DFT results

compound	method	work of adhesion W_adh for rigid separation [J/m²]	interfacial separation d_int [Å]	WF of the contact [eV]	vacuum level (VL) shift due to the added sheet [eV]
monolayer WSe2 on Sb(0001)	r2SCAN+rVV10	0.258	3.535	4.209	-0.090